Calculated properties

MgAl2GeN4 (I-42m), electrons by r²SCAN with spin–orbit coupling => Seebeck coefficient S at T = 300 K and doping concentration 1e+18 cm⁻³ -364 μV/K, Seebeck coefficient S at T = 300 K and doping concentration 1e+19 cm⁻³ -182 μV/K, Seebeck coefficient S at T = 300 K and doping concentration 1e+20 cm⁻³ -96 μV/K, Seebeck coefficient S at T = 300 K and doping concentration 1e+21 cm⁻³ -31 μV/K
Sr2MgSb2 (Cmc21, #36), free holes by r²SCAN with spin–orbit coupling (remark: The undoped crystal's own electrons and holes change the coefficient by 10 μV/K or more up to 10¹⁸ per cm³ at 900 K, and the second set's often at heavier doping and lower temperature too. Those values hang on the gap, and on giving electrons and holes the same relaxation time. r2SCAN usually makes a gap too narrow. HSE06 gives these bands a gap of 1.17 eV) => Seebeck coefficient S at T = 300 K and doping concentration 1e+18 cm⁻³ 461 μV/K, Seebeck coefficient S at T = 300 K and doping concentration 1e+19 cm⁻³ 269 μV/K, Seebeck coefficient S at T = 300 K and doping concentration 1e+20 cm⁻³ 109 μV/K, Seebeck coefficient S at T = 300 K and doping concentration 1e+21 cm⁻³ 26 μV/K